{"compound": "ZnLiPS4", "space_group": "No. 82", "method": "r²SCAN", "quadrupole coupling size (Zn) [MHz]": 4.08, "highest NQR line (Zn) [MHz]": 1.22, "field gradient Vzz (P) [×10²¹ V/m²]": 0.158, "field gradient's asymmetry (P)": 0.00, "field gradient Vzz (S) [×10²¹ V/m²]": 18.7, "field gradient's asymmetry (S)": 0.41}
{"compound": "C13H14Br2", "space_group": "No. 2", "method": "r2SCAN+rVV10", "bulk over shear modulus": 1.95, "longitudinal sound speed [km/s]": 2.89, "transverse sound speed [km/s]": 1.59, "mean sound speed [km/s]": 1.78, "Debye temperature [K]": 242, "minimum lattice thermal conductivity [W/(m K)]": 0.71}
{"compound": "KF·2H2O", "space_group": "No. 26", "method": "r2SCAN+rVV10", "mean Bader basin volume (K) [Å³]": 20.4, "mean Bader basin volume (O) [Å³]": 21.4, "mean Bader basin volume (H) [Å³]": 1.8, "mean Bader basin volume (F) [Å³]": 16.3}
{"compound": "Mg3Cd2ZnSe6", "space_group": "P3m1", "system": "neutral Cd vacancy (site 1 of 2), 48-atom cell", "method": "r²SCAN", "calculated widest gap near the Fermi level [eV]": 1.809, "calculated gap between filled and empty levels [eV]": 0.000}
{"compound": "RhAc2LiO6", "space_group": "No. 12", "method": "r²SCAN", "magnetisation [T]": 0.19, "spin polarisation at Fermi level [%]": -100}
{"compound": "AlGaN2(10-10) covered by MoSi2", "method": "r2SCAN with HSE06 band edges", "remark": "this method failed its lab check", "electron barrier [eV]": 1.42, "hole barrier [eV]": 2.77}
{"compound": "Ta3O6N(010) surface", "space_group": "No. 8", "system": "Ta3O6N-terminated, with Ta3O6N beneath, from the bulk band edges", "method": "HSE06", "surface electron affinity [eV]": 4.24}
{"compound": "In3Ir(110) surface", "space_group": "No. 62", "system": "film 5.5 angstroms in thickness", "method": "r2SCAN+SOC", "remark": "doubtful: it includes the strain energy of another functional's geometry", "surface energy [J/m2]": 0.89}